Simulation summary

Task: estimate the r2SCAN result for CsNa2AuO2 (space group Pnnm).
Answer: hull distance 0.0 meV per atom, E_coh per atom 3.17 eV atom⁻¹, crystal density 5.67 g/cc and DFT+SOC formation energy -1.181 eV atom⁻¹

Task: estimate the r2SCAN result for Pr2TmCuS5 (space group Cmc21) (remark: 4f levels left out).
Answer: hull distance 4 meV per atom and crystal density 5.81 g/cc

Q: What does r2SCAN give for LiSi2N3 (space group Cmc21)?
A: The hull distance is 0.0 meV per atom, the E_coh per atom is 5.54 eV atom⁻¹ and the crystal density is 3.00 g/cc.

Task: estimate the r2SCAN result for cesium dodecachlorododecaborate (Cs2B12Cl12) (space group R-3).
Answer: hull distance 0.0 meV per atom, E_coh per atom 4.60 eV atom⁻¹ and crystal density 2.23 g/cc

Q: What does r2SCAN give for CsLiHfS3 (space group Cmcm)?
A: The hull distance is 14 meV per atom, the E_coh per atom is 4.65 eV atom⁻¹, the crystal density is 4.73 g/cc and the DFT+SOC formation energy is -1.738 eV atom⁻¹.

Q: What does r2SCAN+rVV10 give for C20H14F4O4 (space group P-1)?
A: The hull distance is 294 meV per atom, the E_coh per atom is 5.18 eV atom⁻¹ and the crystal density is 1.61 g/cc.

Task: estimate the r2SCAN+U result for Bi2CoTiO6 (space group P21/c).
Answer: hull distance 35 meV per atom, crystal density 8.47 g/cc and DFT+SOC formation energy -1.816 eV atom⁻¹

Task: estimate the r2SCAN+rVV10 result for ordered CdTe0.5Se0.5 (space group P3m1).
Answer: hull distance 21 meV per atom, E_coh per atom 2.57 eV atom⁻¹, crystal density 5.70 g/cc and DFT+SOC formation energy -0.596 eV atom⁻¹